DFT results

BeRu2V (P4/mmm) by r2SCAN meta-GGA => density of states at the Fermi energy 0.49 per eV per atom
Au2CuNi (Cmmm) by r2SCAN meta-GGA => density of states at the Fermi energy 0.32 per eV per atom
Sn4AgCa5 (P4/mmm) by r2SCAN meta-GGA => density of states at the Fermi energy 0.35 per eV per atom
CuPtRuNb (Pmmm) by r2SCAN meta-GGA => density of states at the Fermi energy 0.21 per eV per atom
ZrNiRh2 (P4/mmm) by r2SCAN meta-GGA => density of states at the Fermi energy 0.69 per eV per atom
Ag2YCa2 (P4/mbm) by r2SCAN meta-GGA => density of states at the Fermi energy 0.53 per eV per atom
Yb3Pd4Ge4 (Immm) by r2SCAN meta-GGA => density of states at the Fermi energy 1.06 per eV per atom
AlCo4Fe2Si (R-3m) by r2SCAN meta-GGA => density of states at the Fermi energy 0.16 per eV per atom
RbAgPuSe2S (P21/m) by r2SCAN+rVV10 => density of states at the Fermi energy 0.24 per eV per atom
Cu3CaSi2 (C2/m) by r2SCAN meta-GGA => density of states at the Fermi energy 0.42 per eV per atom
Pd14NbSb (P4/mmm) by r2SCAN meta-GGA => density of states at the Fermi energy 0.77 per eV per atom
NiTmGe2 (Cmcm) by r2SCAN meta-GGA => density of states at the Fermi energy 0.36 per eV per atom